DFT results

- CaCuO7P2 (P21/c): r2SCAN+D4 spin moment of Cu 0.72 μB